Simulation summary

Na3NdBi2 [No. 164] by PBEsol, fully quasi-harmonic → mean linear thermal expansion at 300 K in the full quasi-harmonic approximation by PBEsol 32.8 10⁻⁶/K